Simulation summary

[DFT-PBE] CsNi2S4 [R-3m]: volume of the unit cell (hexagonal axes, 42 atoms) = 982.4 Å³, volume per atom = 23.39 Å³
[DFT-r2SCAN] CuZnInSe₃ [Cm]: volume of the conventional unit cell (24 atoms) = 575.5 Å³
[r²SCAN+rVV10] AgNSiO [Cmcm]: unit cell volume = 258.7 Å³, number of atoms in the cell = 16
[DFT (LDA)] ZrPdSi [F-43m]: unit cell volume (12 atoms) = 215.4 Å³
[DFT (LDA)] Ca6AsP2I3 [C2/m]: unit cell volume (Z = 2) = 674.9 Å³
[DFT-r2SCAN] TiW₂MoCo₈ [P3m1]: unit cell volume = 147.3 Å³, number of formula units Z = 1
[DFT-r2SCAN] Pt3P2 [Ibam]: unit cell volume (Z = 4) = 310.4 Å³
[vdW-DF3-opt1] Al₅WCo₄ [P4/mmm]: unit cell volume = 120.4 Å³, number of formula units Z = 1, volume per atom = 12.04 Å³
[r²SCAN+rVV10] Bi₂Pd₂Pt₇Te₆ [R3m]: volume of the unit cell (hexagonal axes) = 1144 Å³, number of atoms in the cell = 51
[DFT-r2SCAN] In₃Al₃PAs₅ [P3m1]: unit cell volume (12 atoms) = 301.6 Å³
[DFT-r2SCAN] BaTeO₂(SO₄) [P2₁]: cell volume V = 572.4 Å³, number of atoms in the cell = 36, volume per atom = 15.90 Å³
[DFT-PBEsol] BaCaZnP₂ [Cmc2₁]: unit cell volume (20 atoms) = 479.4 Å³, volume per atom = 23.97 Å³
[PET-OMat-S (machine-learned potential)] TiRuPdGa [I4̄m2]: volume of the conventional unit cell (8 atoms) = 117.1 Å³
[DFT-r2SCAN] Cs3Ag3P2 [R-3m]: volume of the conventional unit cell (hexagonal axes) = 764.2 Å³, number of atoms in the cell = 24
[PET-MAD-S 1.6 (machine-learned potential)] Au3TaSe2Te2 [Cmm2]: unit cell volume (Z = 2) = 459.6 Å³
[PET-OMAD-S (machine-learned potential)] rock-salt MgSe: unit cell volume (Z = 4) = 161.6 Å³, volume per atom = 20.20 Å³
[EAM (force field)] Cu₂PtNi [Cmmm]: unit cell volume = 93.88 Å³, number of formula units Z = 2
[DFT-HSE06] Cd₄TeS₃ [R3m]: unit cell volume (hexagonal axes) = 665.5 Å³, number of formula units Z = 3
[rev-vdW-DF2] K₃TaSe₃S [Cm]: unit cell volume (16 atoms) = 516.2 Å³
[r²SCAN0] KCu₃S₂ [C2/m]: unit-cell volume = 432.7 Å³, number of atoms in the cell = 24
[r²SCAN+rVV10] chalcopyrite LiInTe₂ [I4̄2d]: unit cell volume = 522.7 Å³, number of formula units Z = 4, volume per atom = 32.67 Å³
[MS-PBEl] RhAg [Pm3̄m]: cell volume V (2 atoms) = 31.08 Å³
[r²SCAN+U+rVV10] CuAlO(AsO₄) [P2₁/m]: cell volume = 194.6 Å³, number of formula units Z = 2
[DFT-PBEsol] BiAuF₆ [Immm]: unit cell volume = 321.9 Å³, number of formula units Z = 2